LaSb₃S₆ (P2₁/c)
functional: r2SCAN
unit-cell volume: 1027 Å³
number of atoms in the cell: 40
volume per atom: 25.67 Å³

NiAl₄Ge (P4/mmm)
functional: LAK
unit cell volume (6 atoms): 101.7 Å³
volume per atom: 16.96 Å³

Sc3As2 (Pnma)
functional: r2SCAN
unit cell volume (Z = 4): 409.0 Å³

Cu₅AuGe₅BO₁₈ (P1)
functional: r2SCAN+U
unit cell volume: 493.8 Å³
number of atoms in the cell: 30

rhombohedral perovskite KNbO₃
functional: PBEsol
unit cell volume (hexagonal axes): 192.6 Å³
number of atoms in the cell: 15

Ba₂Sr₂CaTi₅O₁₅ (Pm)
functional: r2SCAN
volume of the conventional unit cell: 307.5 Å³
number of atoms in the cell: 25

HfNi2Si3 (P-4m2)
functional: vdW-DF3-opt2
conventional cell volume (Z = 1): 89.08 Å³

CaCuP (P63/mmc)
functional: r2SCAN
unit cell volume (6 atoms): 110.3 Å³
volume per atom: 18.38 Å³

GeS₂ (Fd3̄m)
functional: r2SCAN+rVV10
unit-cell volume: 925.0 Å³
number of atoms in the cell: 48

PbSnS₂ (P2₁/c)
functional: r2SCAN+rVV10
volume of the conventional unit cell: 405.8 Å³
number of atoms in the cell: 16

Pd4Pt4In (I4/mmm)
functional: PBEsol
cell volume V: 273.0 Å³
number of atoms in the cell: 18
volume per atom: 15.16 Å³

Co (Fm-3m)
functional: PBEsol
unit cell volume (4 atoms): 41.40 Å³

MnFe₂Ni (P4/mmm)
functional: MEAM (force field)
unit cell volume: 47.20 Å³
number of atoms in the cell: 4
volume per atom: 11.80 Å³

LiTc2Pd2 (R-3m)
functional: r2SCAN
unit cell volume (hexagonal axes): 213.5 Å³
number of formula units Z: 3

PtAu₄Mg₄ (I4/mmm)
functional: PBEsol
conventional cell volume (Z = 2): 302.2 Å³

Rb2LiIrO6 (Fm-3m)
functional: LDA
unit cell volume (40 atoms): 506.8 Å³

CaWN₃ (C2/m)
functional: r2SCAN
unit cell volume (Z = 4): 289.4 Å³

Eu₂Y₃Co₅Ga (Cmcm)
functional: PBE+U
unit cell volume (Z = 4): 916.5 Å³

PdNi₂Ga (P4/mmm)
functional: HSE06
remark: doubtful: it relaxed to a cell whose proportions differ from the given one's by over 8%
cell volume V (4 atoms): 51.63 Å³
volume per atom: 12.91 Å³

Ti₃TaIr₁₂ (P4/mmm)
functional: r2SCAN
volume of the unit cell: 230.6 Å³
number of formula units Z: 1

Sr₂CoTaO₆ (Fm3̄m)
functional: r2SCAN+U
unit cell volume (Z = 4): 469.6 Å³

MgInAlAs₂Te (Cc)
functional: r2SCAN+rVV10
conventional cell volume: 663.1 Å³
number of formula units Z: 4

Ni₃Cu₃Sn₂ (R3̄m)
functional: PBE
unit cell volume (hexagonal axes): 331.4 Å³
number of formula units Z: 3

Ba2FeNbO6 (P4/mmm)
functional: PBE
unit cell volume (10 atoms): 136.8 Å³

Sc2S (P-3m1)
functional: r2SCAN
unit cell volume: 62.13 Å³
number of atoms in the cell: 3

1T-HfSe₂ (P3̄m1)
functional: r2SCAN+D3(BJ)
unit cell volume (3 atoms): 75.25 Å³
volume per atom: 25.08 Å³

Ge₃C (Cm)
functional: PET-MAD-S 1.6 (machine-learned potential)
unit cell volume (24 atoms): 406.1 Å³
volume per atom: 16.92 Å³

GaIn6P2As5 (R3m)
functional: r2SCAN
unit cell volume (hexagonal axes): 1129 Å³
number of atoms in the cell: 42

Pb2OPo (P4/nmm)
functional: r2SCAN
conventional cell volume: 224.7 Å³
number of formula units Z: 2

InHfF₅ (Imm2)
functional: r2SCAN+SOC
cell volume V: 298.1 Å³
number of formula units Z: 2

SrMoO₄ (I4₁/amd)
functional: LAK
cell volume (24 atoms): 407.0 Å³
volume per atom: 16.96 Å³

Rb2TiF6 (P-3m1)
functional: PET-MAD-S 1.6 (machine-learned potential)
unit-cell volume: 143.3 Å³
number of formula units Z: 1